Simulation summary

We ran r2SCAN on BaTi2Se5 in P-1 and found that its density is 4.59 g/cm³, its energy above competing phases is 87 meV/atom and its cohesive energy is 4.51 eV/atom.
We ran r2SCAN on Hf3C2Cl2 in R-3m and found that its density is 8.96 g/cm³, its energy above competing phases is -17 meV/atom, its cohesive energy is 6.79 eV/atom and its states at Fermi level is 0.19 per eV per atom.
When Ag2PS4 in I-42m is calculated with r2SCAN, the density is 3.769 g/cm³, the mean distance to the nearest neighbour is 2.180 Å, the lattice constant a is 6.434 Å and the mean distance from the Ag site to its 4 nearest neighbours is 2.520 Å.
We ran r2SCAN on Nb5Pd4As4 in I4/m, no. 87 and found that its density is 9.39 g/cm³, its energy above competing phases is 77 meV/atom, its cohesive energy is 5.19 eV/atom and its states at Fermi level is 0.41 per eV per atom.
We ran r2SCAN+rVV10 on Hg2PoSe in Pmmn and found that its density is 8.83 g/cm³, its energy above competing phases is 162 meV/atom, its cohesive energy is 1.65 eV/atom and its states at Fermi level is 0.40 per eV per atom.
We ran r2SCAN on BaHfBi2O8 in C2/m, no. 12 and found that its density is 7.476 g/cm³, its mean distance to the nearest neighbour is 2.090 Å, its lattice constant a is 8.009 Å, its lattice constant b is 6.633 Å, its lattice constant c is 7.386 Å and its β of the conventional cell is 102.6 °.
When amorphous Ni51Ti28W15Si6 is calculated with r2SCAN (remark: a learned potential made the glass), the density is 9.246 g/cm³, the mean coordination is 12.4, the mean bond length is 2.649 Å and the formation energy is -0.210 eV/atom.
We ran r2SCAN+rVV10 on amorphous Bi69Te31 oxide (remark: a learned potential made the glass) and found that its density is 7.534 g/cm³, its Young's modulus is 40.369 GPa, its mean coordination of the cations is 4.987, its mean bond length is 2.226 Å and its formation energy is -1.256 eV/atom.
When ordered RbBr0.2I0.8 in I4/mmm, no. 139 is calculated with r2SCAN, the density is 3.441 g/cm³, the mean distance to the nearest neighbour is 3.603 Å, the lattice constant a is 5.179 Å, the lattice constant c is 36.52 Å and the mean distance from the Rb site to its 6 nearest neighbours is 3.659 Å.
We ran r2SCAN on La3PSe2 in Immm, no. 71 and found that its density is 5.94 g/cm³, its energy above competing phases is 5 meV/atom, its cohesive energy is 5.55 eV/atom and its states at Fermi level is 0.44 per eV per atom.
We ran r2SCAN on Ga4B3N6P in R3m and found that its density is 5.080 g/cm³, its mean distance to the nearest neighbour is 1.736 Å, its lattice constant a is 3.039 Å, its lattice constant c is 52.29 Å and its mean distance from the Ga site to its first shell of neighbours is 1.910 Å.
We ran r2SCAN on Ca3In2N4 in C2/c, no. 15 and found that its density is 4.78 g/cm³.
When Ca2Hf2Al6C7 in P-3m1, no. 164 is calculated with r2SCAN, the density is 4.98 g/cm³, the cohesive energy is 5.84 eV/atom and the states at Fermi level is 0.091 per eV per atom.
When WAsO4 in Pna21, no. 33 is calculated with r2SCAN+rVV10, the density is 6.93 g/cm³, the energy above competing phases is 136 meV/atom, the cohesive energy is 5.59 eV/atom and the states at Fermi level is 0.18 per eV per atom.
We ran r2SCAN+rVV10 on amorphous Sn34Ga28Zn26Si12 oxide (remark: a learned potential made the glass) and found that its density is 5.44 g/cm³.
We ran PBEsol on K2Na2PoS in P4/nmm, no. 129 and found that its density is 3.276 g/cm³, its mean distance to the nearest neighbour is 3.087 Å, its lattice constant a is 4.862 Å, its lattice constant c is 15.66 Å and its mean distance from the S site to its 9 nearest neighbours is 3.187 Å.
We ran r2SCAN on Li2MgIn8 in P4/mmm and found that its density is 6.03 g/cm³, its energy above competing phases is 32 meV/atom, its cohesive energy is 2.34 eV/atom and its states at Fermi level is 0.39 per eV per atom.
When NiCoO2 in P21/m, no. 11 is calculated with r2SCAN, the density is 6.47 g/cm³, the energy above competing phases is 102 meV/atom and the cohesive energy is 4.85 eV/atom.
When GeV2S7 in P-1 is calculated with r2SCAN+rVV10, the density is 3.56 g/cm³, the energy above competing phases is 36 meV/atom, the cohesive energy is 4.27 eV/atom and the states at Fermi level is 0.26 per eV per atom.
We ran r2SCAN+U on Fe3V5O16 in P2, no. 3 and found that its density is 4.74 g/cm³.
When CuMnTe4 in P2/m is calculated with r2SCAN+rVV10, the density is 6.67 g/cm³.
We ran r2SCAN on Ti6Ir2C5 in R-3m, no. 166 and found that its density is 8.27 g/cm³, its energy above competing phases is 103 meV/atom, its cohesive energy is 7.03 eV/atom and its states at Fermi level is 0.26 per eV per atom.
When Y2Sc3P3 in C2/m, no. 12 is calculated with r2SCAN+rVV10, the density is 3.56 g/cm³, the cohesive energy is 5.24 eV/atom and the states at Fermi level is 0.561 per eV per atom.
When SrScO(BO3) in Pnma is calculated with r2SCAN, the density is 3.93 g/cm³, the energy above competing phases is 31 meV/atom and the cohesive energy is 6.65 eV/atom.